First-principles data

Compound; Space group; Case; Theory; Peak thermoelectric power factor per relaxation time at 300 K [×10¹⁰ W/(m K² s)]; Peak thermoelectric power factor per relaxation time at 600 K [×10¹⁰ W/(m K² s)]; Peak thermoelectric power factor per relaxation time at 900 K [×10¹⁰ W/(m K² s)]
CaGaO(BO3); No. 37; CB electrons; r²SCAN + SOC; 3.0; 8.3; 15
NaDySe2; No. 166; CB electrons; r²SCAN + SOC; 12; 34; 62